[PBEsol] magnesium zirconium vanadium nitride (Mg₂ZrVN₄) in P2/m: volume of the conventional unit cell (Z = 1) = 81.43 Å³
[rVV10] Si₂H₂Cl₄ in P2₁/c: volume of the conventional unit cell = 356.8 Å³, number of formula units Z = 2
[r2SCAN] Sr-Ni-Zn compound SrNi₃Zn₂ in Cmmm: volume of the conventional unit cell (Z = 2) = 185.0 Å³
[PBEsol] vanadium boride (V₅B₆) in Cmmm: volume of the conventional unit cell (22 atoms) = 187.4 Å³, volume per atom = 8.520 Å³
[LDA] zinc zirconium iodide (ZnZrI₆) in R3: volume of the conventional unit cell (hexagonal axes, Z = 3) = 812.3 Å³
[r2SCAN+rVV10] Zn₄(ClO₄)(NO₃)₇ in P3: volume of the conventional unit cell = 480.3 Å³, number of formula units Z = 1, volume per atom = 12.98 Å³
[r2SCAN] Sr2Pd4Al3 in Cmce: volume of the conventional unit cell = 697.7 Å³, number of formula units Z = 4
[PET-OMAD-S (machine-learned potential)] Ba2ScHfO6 in Fm-3m: volume of the conventional unit cell = 573.7 Å³, number of atoms in the cell = 40
[WC] AuAsTe₄ in C2/m: volume of the conventional unit cell (Z = 2) = 322.6 Å³, volume per atom = 26.89 Å³
[r2SCAN+rVV10] Na3IrF6 in R-3: volume of the conventional unit cell (hexagonal axes) = 391.8 Å³, number of atoms in the cell = 30
[MACE-MPA-0 (machine-learned potential)] barium lanthanum sodium oxide (Ba₂LaNa₃O₆) in P4/mmm: volume of the conventional unit cell = 217.3 Å³, number of formula units Z = 1, volume per atom = 18.11 Å³
[rev-vdW-DF2] Sn4S2SeTe in Pm: volume of the conventional unit cell = 442.1 Å³, number of atoms in the cell = 16
[optB86b-vdW] MgSO in R3m: volume of the conventional unit cell (hexagonal axes, Z = 3) = 130.9 Å³
[r2SCAN+rVV10] MnAl₂S₂Se₂ in P1: volume of the conventional unit cell = 161.2 Å³, number of atoms in the cell = 7
[PBE] CrSi2 in P6422: volume of the conventional unit cell = 106.9 Å³, number of atoms in the cell = 9
[PET-OMat-S (machine-learned potential)] Ga₆PN₅ in P31m: volume of the conventional unit cell (12 atoms) = 156.4 Å³, volume per atom = 13.04 Å³